First-principles data

According to r2SCAN, tetragonal CrAsO<sub>4</sub> (chromium(III) arsenate) (I-4, #82) (remark: another spin order may be lower) has a magnetic moment of 3.0 μB/formula unit.
According to r2SCAN, tetragonal FePt<sub>2</sub>Pd (P4/mmm, #123) (remark: not the ground state) has a total magnetic moment per formula unit of 4.71 μB.
According to r²SCAN+rVV10, tetragonal HgPb<sub>2</sub>Sb<sub>2</sub> (I4/mmm, #139) has a total magnetic moment per formula unit of 0.00 μB.
According to r2SCAN, orthorhombic BaDyCuTe<sub>3</sub> (Cmcm, #63) (remark: 4f moments left out) has a total spin moment of 0.00 μB/formula unit.